Calculations on zircon-type YAsO4 in I41/amd with PBE yield a volume of the conventional unit cell (24 atoms) of 324.3 Å³. With r2SCAN, we obtain for SrC6 in P6_3/mmc a conventional cell volume (14 atoms) of 159.6 Å³. With LDA, we obtain for RbMnBiCl6 in P312 a unit cell volume of 258.9 Å³ and a number of formula units Z of 1. With SevenNet-0 (machine-learned potential), we obtain for V2CoIrSi2 in P-4m2 a unit cell volume of 174.2 Å³, a number of formula units Z of 2 and a volume per atom of 14.51 Å³.